SnGeSeTe (R3m, rhombohedral) was studied in HSE06, where its cell volume V (hexagonal axes) equals 332.4 Å³ and its number of formula units Z equals 3.

Within BEEF-vdW, beta-MoSi2 (P6222) is found to have a cell volume V (9 atoms) of 121.4 Å³.